First-principles data

Calculations on the Ta-W-Ru compound Ta3W2Ru (P4/mmm) with DFT (r2SCAN) yield an average Bader volume of Ta of 14.2 Å3, an average Bader volume of W of 18.6 Å3 and an average Bader volume of Ru of 18.8 Å3.

Calculations on Al2 O7 Te2 (C2/c) with DFT (r2SCAN) yield an average Bader volume of Al of 3.5 Å3, an average Bader volume of Te of 18.1 Å3 and an average Bader volume of O of 16.2 Å3.

With r2SCAN+rVV10, we obtain for the tin bismuth arsenide SnBiAs2 (R3m) an average Bader volume of Sn of 24.5 Å3, an average Bader volume of Bi of 28.0 Å3 and an average Bader volume of As of 27.2 Å3.

With DFT (r2SCAN), we obtain for the La-Pd-Cu compound La2PdCu3 (Pmm2) an average Bader volume of La of 22.5 Å3, an average Bader volume of Pd of 24.0 Å3 and an average Bader volume of Cu of 19.3 Å3.

Calculations on La4Zn2N (C2/m) with DFT (r2SCAN) yield an average Bader volume of La of 27.3 Å3, an average Bader volume of Zn of 29.5 Å3 and an average Bader volume of N of 14.9 Å3.

With r2SCAN+rVV10, we obtain for C12H8Ag2FeN8 (C2/c) an average Bader volume of Ag of 21.3 Å3, an average Bader volume of Fe of 7.7 Å3, an average Bader volume of C of 10.7 Å3, an average Bader volume of N of 14.9 Å3 and an average Bader volume of H of 6.1 Å3.